r2SCAN meta-GGA predicts that Nb2IrPd [P4/mmm] has an ε2^inter(0.5 eV) of 46, an ε2^inter(0.75 eV) of 30, an ε2^inter(1 eV) of 26, an ε2^inter(1.25 eV) of 27, an ε2^inter(1.5 eV) of 33 and an ε2^inter(2 eV) of 36.

r2SCAN meta-GGA predicts that AgPdO3 [Cmmm] has an ε2^inter(0.5 eV) of 7.0, an ε2^inter(0.75 eV) of 9.5, an ε2^inter(1 eV) of 8.0, an ε2^inter(1.25 eV) of 12, an ε2^inter(1.5 eV) of 16 and an ε2^inter(2 eV) of 11.